Simulation summary

r2SCAN + spin-orbit coupling run on Cu2InAlSeS3 (#1), conduction-band electrons finished: absolute Seebeck coefficient S(T = 900 K) at doping level N = 1e+18 cm⁻³ = -425 μV K⁻¹, absolute Seebeck coefficient S(T = 900 K) at doping level N = 1e+19 cm⁻³ = -238 μV K⁻¹, absolute Seebeck coefficient S(T = 900 K) at doping level N = 1e+20 cm⁻³ = -95 μV K⁻¹
r2SCAN+rVV10 run on Nb3Cu2 (#139) finished: bulk modulus K = 177 GPa
DFT (r2SCAN) run on Cu (R-3m) finished: product of resistivity and electron mean free path along the least favourable axis = 7.72 ×10⁻¹⁶ Ω m²
the RPA on formation and cohesion (on r2SCAN's orbitals) run on hexagonal FeGe (P6/mmm) finished: cohesive energy E_coh from ACFDT-RPA = 4.08 eV/atom, energy of formation from the elements within the RPA = -0.04 eV/atom